According to r²SCAN, the (100) face of ZrTi₂N (zirconium titanium nitride) (Cmmm) (ZrTi₂N-terminated, with ZrTi₂N beneath) has a tensile surface stress τ averaged over in-plane directions of 2.5 N/m.
At the r²SCAN level, PbCl2-type YbH₂ shows an Yb 5d electron count per atom (filled states) of 1.6, an ytterbium 5d band centre (filled states only, valence band top at zero) of -4.72 eV, an Yb 4f electron count per atom (filled states) of 13.8, an ytterbium 4f band centre (filled states only, valence band top at zero) of -0.17 eV, a H 1s electron count per atom (filled states) of 1.1 and a hydrogen 1s band centre (filled states only, valence band top at zero) of -5.03 eV.